Calculated properties

rutile-type TaO₂ by r2SCAN -> lowest principal plasma energy 2.97 eV, second-highest principal plasma energy divided by the highest 0.40, solar absorptance of a flat surface 53 %, light transmittance τv of a layer of thickness 20 nm under daylight illumination 77 %
Sn₄S₅ in I4/m by r2SCAN+rVV10 -> lowest principal plasma energy 3.38 eV, second-highest principal plasma energy divided by the highest 0.77, solar absorptance of a flat surface 56 %, light transmittance τv of a layer of thickness 200 nm under daylight illumination 1 %, localised surface plasmon Q factor (−ε1/ε2) for 555 nm light 0.00, reflectance R at λ = 555 nm 40 %
NaSc₃O₃N in Pm3̄m by r2SCAN -> lowest principal plasma energy 4.31 eV, second-highest principal plasma energy divided by the highest 1, solar absorptance of a flat surface 49 %, light transmittance τv of a layer of thickness 10 nm under daylight illumination 94 %, localised surface plasmon Q factor (−ε1/ε2) for 633 nm light 1.24, reflectance R at λ = 633 nm 52 %
CuHf₄S₈ in F4̄3m by r2SCAN+rVV10 -> lowest principal plasma energy 2.66 eV, second-highest principal plasma energy divided by the highest 1, solar absorptance of a flat surface 70 %, light transmittance τv of a layer of thickness 200 nm under daylight illumination 5 %, localised surface plasmon Q factor (−ε1/ε2) for 555 nm light 0.00, reflectance R at λ = 555 nm 38 %
ScSn in Cmcm, wavelength: 633, thickness: 10 by r2SCAN -> lowest principal plasma energy 2.53 eV, second-highest principal plasma energy divided by the highest 0.58, reflectance R at λ = 633 nm 45 %, localised surface plasmon Q factor (−ε1/ε2) for 633 nm light 0.00, lightness in CIE L*a*b* colour space 71, red–green coordinate a* 5
Na₄Bi₃ in Immm by r2SCAN -> lowest principal plasma energy 2.78 eV, second-highest principal plasma energy divided by the highest 0.39, solar absorptance of a flat surface 40 %, localised surface plasmon Q factor (−ε1/ε2) for 633 nm light 0.10, reflectance R at λ = 633 nm 57 %
Cs₄Rb₂O in P2₁/m by r2SCAN -> lowest principal plasma energy 1.24 eV, second-highest principal plasma energy divided by the highest 0.82, solar absorptance of a flat surface 49 %, light transmittance τv of a layer of thickness 10 nm under daylight illumination 93 %, localised surface plasmon Q factor (−ε1/ε2) for 633 nm light 0.63, reflectance R at λ = 633 nm 36 %
LiY₂S₃ in C2/m by r2SCAN -> lowest principal plasma energy 3.68 eV, second-highest principal plasma energy divided by the highest 0.98, solar absorptance of a flat surface 63 %, light transmittance τv of a layer of thickness 10 nm under daylight illumination 91 %, localised surface plasmon Q factor (−ε1/ε2) for 633 nm light 0.00, reflectance R at λ = 633 nm 5 %